DFT results

With r2SCAN, we obtain for Y2Pt12Si7 (P-3) a real part of the dielectric constant at a wavelength of 633 nm of -1.2 and an ε″(633 nm) of 17. Calculations on In2ScLa (#225) with r2SCAN yield a real part of the dielectric constant at a wavelength of 633 nm of -4.5 and an ε″(633 nm) of 22. With r2SCAN, we obtain for Zn3AuSc (#44) a real part of the dielectric constant at a wavelength of 633 nm of -3.4 and an ε″(633 nm) of 20. With r2SCAN, we obtain for CuIrGd (#74) a real part of the dielectric constant at a wavelength of 633 nm of 0.45 and an ε″(633 nm) of 26. With r2SCAN, we obtain for IrB (#187) a real part of the dielectric constant at a wavelength of 633 nm of 2.0 and an ε″(633 nm) of 20. With r2SCAN, we obtain for AuIr2Nb2 (#127) a real part of the dielectric constant at a wavelength of 633 nm of 8.1 and an ε″(633 nm) of 23. Calculations on AuPt2ZnO6 (#65) with r2SCAN yield a real part of the dielectric constant at a wavelength of 633 nm of 8.3 and an ε″(633 nm) of 0.56. Calculations on ZnAu6Ag5 (#12) with r2SCAN yield a real part of the dielectric constant at a wavelength of 633 nm of -15 and an ε″(633 nm) of 2.3. With r2SCAN, we obtain for Fe3Cr (#65) a real part of the dielectric constant at a wavelength of 633 nm of -1.1 and an ε″(633 nm) of 27. With r2SCAN, we obtain for CuTiHf (#107) a real part of the dielectric constant at a wavelength of 633 nm of 5.9 and an ε″(633 nm) of 27. Calculations on ZrCuIn (Cmcm) with r2SCAN yield a real part of the dielectric constant at a wavelength of 633 nm of 4.1 and an ε″(633 nm) of 21. Calculations on PtIrW (#44) with r2SCAN yield a real part of the dielectric constant at a wavelength of 633 nm of 12 and an ε″(633 nm) of 33.